When monoclinic K$_4$RuO$_5$ (C2) is calculated with r2SCAN, the net moment is 0.00 μB per atom.
When orthorhombic Ir$_4$Cu$_2$B$_3$ (Amm2) is calculated with r2SCAN, the unscreened plasma energy of free electrons is 5.24 eV, the least unscreened plasma energy over polarisations is 3.09 eV, the sunlight absorbed by an opaque piece is 45 %, the daylight through a 10 nm film is 24 %, the width of hyperbolic range is 0.00 eV and the mean interband ε2 from 800 to 2500 nm is 22.
We ran r2SCAN on recoil-free γ-ray resonance absorption by antimony-121 in monoclinic ScRh$_3$Sb$_2$ (C2/m) and found that its mean isomer shift against InSb is 2.29 mm/s.
We ran HSE06 on monoclinic B$_2$Al$_2$PSb$_2$As (C2) and found that its lowest optical phonon at the zone centre (negative if imaginary) is 105.1 cm⁻¹.
We ran RPBE on the tetragonal Tl$_2$CoF$_4$ (0 0 1) surface (I4/mmm) (remark: relaxed again to a c axis 12% longer than its try's) and found that its adsorption energy of N by RPBE is 5.00 eV.
We ran r2SCAN on monoclinic La$_2$CuAu$_2$ (C2/m) and found that its mean Bader basin volume (La) is 23.3 Å³, its mean Bader basin volume (Cu) is 18.0 Å³ and its mean Bader basin volume (Au) is 29.5 Å³.
We ran r2SCAN on orthorhombic TaMoAu$_2$ (Cmmm) (constrained to the TaMoIr$_2$ lattice) and found that its density of states within about 0.2 eV of the Fermi level is 0.838 states/eV per atom and its mean Fermi velocity is 3.852 10⁵ m/s.
When a neutral Se vacancy (next to 5 Pb and 1 Sn) in Pb3SnSe4 (I4/mmm) (32-atom cell, from the pure elements) is calculated with SCAN+rVV10 (remark: doubtful: it includes the strain energy of another functional's geometry), the defect formation energy is 2.26 eV.
When amorphous Si58C42 at 2.380 g/cm³ is calculated with r2SCAN+rVV10 (remark: a learned potential made the glass), the Young's modulus is 171.711 GPa, the mean bond length is 2.001 Å, the formation energy is 0.299 eV/atom and the pressure is -8.784 GPa.
When an antimony monovacancy (V$_{Sb}$) in tetragonal In$_2$AlSb$_3$ (I$\bar{4}$m2) (2c site (0, 0.5, 0.25), most favorable growth conditions for this defect) is calculated with r2SCAN+rVV10 with HSE06 band edges (remark: further charges may be stable), the formation energy with Fermi level at valence band top (charge +1) is 1.84 eV, the formation energy with Fermi level at valence band top (charge 0) is 2.16 eV, the formation energy with Fermi level at valence band top (charge -1) is 2.35 eV, the formation energy with Fermi level at valence band top (charge -2) is 3.26 eV and the formation energy with Fermi level at valence band top (charge -3) is 4.16 eV.
We ran r2SCAN on hexagonal Mg$_2$Sn$_3$O$_8$ (P6$_3$mc) (T = 600 K) and found that its lattice thermal conductivity within one 100 nm grain (a) is 4.8 W/(m K), its lattice thermal conductivity within one 100 nm grain (b) is 4.8 W/(m K) and its lattice thermal conductivity within one 100 nm grain (c) is 2.2 W/(m K).
We ran r2SCAN+D3(BJ) on a 2D sheet of monoclinic ZrTiS$_2$Se$_2$ (P2/m) (1-layer) and found that its surface electron affinity is 5.65 eV.